DFT results

CsRbC2O2 (space group Cmcm, #63) by HSE => unit cell volume 493.9 Å³, number of atoms in the cell 24
LiOsF6 (space group R-3, #148) by vdW-DF-C09 (remark: doubtful: it relaxed to a cell whose proportions differ from the given one's by over 8%) => unit cell volume (hexagonal axes, Z = 3) 289.9 Å³
Ta4W3Ru (space group Fmmm, #69) by r²SCAN => unit cell volume 1061 Å³, number of atoms in the cell 64
Ba3Tm2O6 (space group R-3m, #166) by r²SCAN => unit cell volume (hexagonal axes) 636.2 Å³, number of formula units Z 3
BaPdAs2 (space group Cmcm, #63) by SevenNet-l3i5 (machine-learned potential) => unit cell volume (Z = 4) 385.8 Å³, volume per atom 24.11 Å³
Sr4Te3 (space group R-3m, #166) by r²SCAN => unit cell volume (hexagonal axes) 877.6 Å³, number of atoms in the cell 21
Hf3SiO (space group Cmcm, #63) by r²SCAN => unit cell volume 316.2 Å³, number of atoms in the cell 20
chalcopyrite MgSnP2 by GGA-PBEsol => unit cell volume 397.3 Å³, number of atoms in the cell 16
ScCo2C (space group P6222) by r²SCAN => unit cell volume 136.2 Å³, number of formula units Z 3, volume per atom 11.35 Å³
Zr4Se3S (space group C2, #5) by SevenNet-0+D3(BJ) (machine-learned potential) => unit cell volume 307.1 Å³, number of atoms in the cell 16
TiRh2Ga (space group Fm-3m) by HSE => unit cell volume 223.2 Å³, number of formula units Z 4
Co2Si (space group Fm-3m, #225) by RPBE => unit cell volume (12 atoms) 150.7 Å³